r²SCAN run on La₄PdZn₃ (P4/mmm) finished: energy above hull = 19 meV/atom, cohesive energy = 3.47 eV/atom, states at Fermi level = 0.87 per eV per atom, unenhanced Sommerfeld coefficient = 16.48 mJ/(mol K²), density = 6.84 g/cm³
r²SCAN run on Pr₉Ga₄ (I4/m) finished: energy above hull = 4 meV/atom, states at Fermi level = 0.81 per eV per atom, unenhanced Sommerfeld coefficient = 24.7 mJ/(mol K²), density = 6.60 g/cm³
r²SCAN run on La2ZnAl7 (P-4m2) finished: energy above hull = 27 meV/atom, cohesive energy = 3.85 eV/atom, states at Fermi level = 0.46 per eV per atom, unenhanced Sommerfeld coefficient = 10.9 mJ/(mol K²), density = 4.22 g/cm³
r²SCAN run on La6PdAu2 (P21/c) finished: energy above hull = 70 meV/atom, cohesive energy = 4.38 eV/atom, states at Fermi level = 1.04 per eV per atom, unenhanced Sommerfeld coefficient = 21.96 mJ/(mol K²), density = 7.58 g/cm³, formation energy with spin-orbit coupling = -0.562 eV/atom
r2SCAN+rVV10 run on Ag₃ZrCl₈ (C222) finished: energy above hull = 34 meV/atom, cohesive energy = 3.42 eV/atom, states at Fermi level = 0.36 per eV per atom, unenhanced Sommerfeld coefficient = 10.2 mJ/(mol K²), density = 3.89 g/cm³
r²SCAN run on MoMn4Al (F-43m) finished: energy above hull = 185 meV/atom, cohesive energy = 3.64 eV/atom, states at Fermi level = 0.63 per eV per atom, unenhanced Sommerfeld coefficient = 8.88 mJ/(mol K²), density = 7.11 g/cm³
r2SCAN+rVV10 run on La₄AsP₂O (Cmcm) finished: energy above hull = 50 meV/atom, cohesive energy = 5.84 eV/atom, states at Fermi level = 0.40 per eV per atom, unenhanced Sommerfeld coefficient = 7.52 mJ/(mol K²), density = 5.55 g/cm³
r²SCAN run on Zr₆TiAs₂ (P-62m) finished: energy above hull = 99 meV/atom, cohesive energy = 5.59 eV/atom, states at Fermi level = 0.52 per eV per atom, unenhanced Sommerfeld coefficient = 10.98 mJ/(mol K²), density = 6.71 g/cm³